Computed values

At the r2SCAN level, BaZn3Ga2 intermetallic (space group C2/m, no. 12) shows a L* value of 83, an a* of 2, a CIE b* of -4 and a CIE 1976 a,b chroma of 4.

According to r2SCAN, NbW2 intermetallic (space group Fmmm, no. 69) has a L* value of 80, an a* of 2, a CIE b* of 3 and a CIE 1976 a,b chroma of 3.

According to r2SCAN, nickel platinum silicide (Ni12Pt2Si7) (space group P-6, no. 174) has a L* value of 78, an a* of -1, a CIE b* of 4 and a CIE 1976 a,b chroma of 4.

According to r2SCAN, MgTiPdIn intermetallic (space group P4mm, no. 99) has a L* value of 77, an a* of 3, a CIE b* of -3 and a CIE 1976 a,b chroma of 4.

At the r2SCAN level, magnesium platinum zinc silicide (Mg2Pt2ZnSi) (space group Ibam, no. 72) shows a L* value of 85, an a* of 1, a CIE b* of 3 and a CIE 1976 a,b chroma of 3.

According to r2SCAN, ZrPdPtZn intermetallic (space group F-43m, no. 216) has a L* value of 67, an a* of 8, a CIE b* of -2 and a CIE 1976 a,b chroma of 8.

At the r2SCAN level, Ca8AlSn2 (space group Immm) shows a L* value of 77, an a* of 1, a CIE b* of -1 and a CIE 1976 a,b chroma of 1.

At the r2SCAN level, MnRhPt2 intermetallic (space group P4/mmm, no. 123) shows a L* value of 84, an a* of -1, a CIE b* of 1 and a CIE 1976 a,b chroma of 2.

At the r2SCAN level, hafnium copper gallium carbide (Hf4CuGaC2) (space group P-6m2, no. 187) shows a L* value of 70, an a* of 13, a CIE b* of -1 and a CIE 1976 a,b chroma of 13.

At the r2SCAN level, Sc6IrPt5 (space group Cmmm) shows a L* value of 78, an a* of 0.00, a CIE b* of 42 and a CIE 1976 a,b chroma of 42.

According to r2SCAN, Y3ZrCu4 intermetallic (space group P4/mmm, no. 123) has a L* value of 71, an a* of 0.00, a CIE b* of 7 and a CIE 1976 a,b chroma of 7.

According to r²SCAN+rVV10, actinium aluminum telluride (Ac4AlTe3) (space group Pm-3m, no. 221) has a L* value of 63, an a* of 3, a CIE b* of 9 and a CIE 1976 a,b chroma of 9.

At the r2SCAN level, Ba2RhIr3Sn4 (space group P-4m2) shows a L* value of 79, an a* of -5, a CIE b* of 8 and a CIE 1976 a,b chroma of 9.

According to r²SCAN+rVV10, La3FeBi intermetallic (space group R3m, no. 160) has a L* value of 74, an a* of 2, a CIE b* of -1 and a CIE 1976 a,b chroma of 2.

According to r2SCAN, Ta5Ge3 (space group I4/mcm) has a L* value of 78, an a* of 1, a CIE b* of 3 and a CIE 1976 a,b chroma of 3.

According to r2SCAN, scandium selenide (Sc2Se) (space group P-3m1, no. 164) has a L* value of 69, an a* of -2, a CIE b* of 5 and a CIE 1976 a,b chroma of 5.

According to r2SCAN, NbNiCuAl intermetallic (space group F-43m, no. 216) has a L* value of 76, an a* of 0.00, a CIE b* of 4 and a CIE 1976 a,b chroma of 4.

According to r2SCAN, Y3Ni3Al8 intermetallic (space group C2/m, no. 12) has a L* value of 78, an a* of 2, a CIE b* of 1 and a CIE 1976 a,b chroma of 2.

At the r²SCAN+rVV10 level, NiSeS (space group P3m1, no. 156) shows a L* value of 83, an a* of -2, a CIE b* of 0.00 and a CIE 1976 a,b chroma of 2.

At the r2SCAN level, In2GaSn intermetallic (space group P4/mmm, no. 123) shows a L* value of 95, an a* of 0.00, a CIE b* of 0.00 and a CIE 1976 a,b chroma of 1.

According to r2SCAN, Ca2Pd4Ge3Si (space group P-4m2, no. 115) has a L* value of 86, an a* of -2, a CIE b* of 15 and a CIE 1976 a,b chroma of 15.

According to r2SCAN, erbium ruthenium germanide (Er2Ru3Ge5) (space group Ibam, no. 72) has a L* value of 73, an a* of -2, a CIE b* of 0.00 and a CIE 1976 a,b chroma of 2.

According to r2SCAN, Y3IrPt2In2Sn (space group Amm2, no. 38) has a L* value of 74, an a* of -1, a CIE b* of -2 and a CIE 1976 a,b chroma of 2.

At the r2SCAN level, SrMg5Pt2 intermetallic (space group Immm, no. 71) shows a L* value of 86, an a* of 1, a CIE b* of 5 and a CIE 1976 a,b chroma of 5.